Simulation summary

crystal  symmetry  case  theory  remark  S (600 K, doping 1e+18 cm⁻³) [μV K⁻¹]  S (600 K, doping 1e+19 cm⁻³) [μV K⁻¹]  S (600 K, doping 1e+20 cm⁻³) [μV K⁻¹]  S (600 K, doping 1e+21 cm⁻³) [μV K⁻¹]
orthorhombic BaBiO₂Cl  Cmcm, #63  conduction electrons  r²SCAN with spin–orbit coupling  -  -683  -484  -288  -103
PrPt3B  P4mm  electrons  r²SCAN with spin–orbit coupling  The undoped crystal's own electrons and holes change the coefficient by 10 μV/K or more up to 10²⁰ per cm³ at 300 K, up to 10²¹ at 600 K and up to 10²¹ at 900 K, and the second set's often at heavier doping and lower temperature too. Those values hang on the overlap, and on giving electrons and holes the same relaxation time. r2SCAN can close a real gap. In the DFT code and without spin-orbit coupling, HSE06 gives these bands no gap  -4  -4  -4  -6